Calculated properties

r²SCAN with HSE06 band edges gives a Se interstitial (Se(i)) in olivine-type Mg2SiSe4 a zero phonon line (hole capture at charge -2) of 2.20 eV, a relaxation energy (hole capture at charge -2) of 0.67 eV, a mean phonon energy (hole capture at charge -2) of 21 meV, a classical barrier to nonradiative capture (hole capture at charge -2) of 0.89 eV, an emission peak if radiative (hole capture at charge -2) of 1.54 eV and an emission width at 300 K (hole capture at charge -2) of 0.45 eV.
r²SCAN+rVV10 with HSE06 band edges predicts that As on Ge's site in PdGeO4 (space group C2/m) (remark: further charges may be stable) has a zero phonon line (hole capture at charge 0) of 2.08 eV, a relaxation energy (hole capture at charge 0) of 0.69 eV, a mean phonon energy (hole capture at charge 0) of 58 meV, a lower bound on the Huang Rhys factor (hole capture at charge 0) of 12.0, a classical barrier to nonradiative capture (hole capture at charge 0) of 0.69 eV and an emission peak if radiative (hole capture at charge 0) of 1.38 eV.
r²SCAN with HSE06 band edges predicts that a P-on-S substitution (P(S)) in RbBS3 (space group P21/c) (4e (0.43, 0.68, 0.67)) has a zero phonon line (electron capture at charge 0) of 2.17 eV, a relaxation energy (electron capture at charge 0) of 1.25 eV, a mean phonon energy (electron capture at charge 0) of 26 meV, a lower bound on the Huang Rhys factor (electron capture at charge 0) of 49.0, a classical barrier to nonradiative capture (electron capture at charge 0) of 0.17 eV and an emission peak if radiative (electron capture at charge 0) of 0.92 eV.
r²SCAN with HSE06 band edges gives In on Sn's site in SnB4O7 (space group Pmn21) a zero phonon line (electron capture at charge 0) of 2.54 eV, a relaxation energy (electron capture at charge 0) of 1.24 eV, a mean phonon energy (electron capture at charge 0) of 78 meV, a lower bound on the Huang Rhys factor (electron capture at charge 0) of 15.9, a classical barrier to nonradiative capture (electron capture at charge 0) of 0.34 eV and an emission peak if radiative (electron capture at charge 0) of 1.31 eV.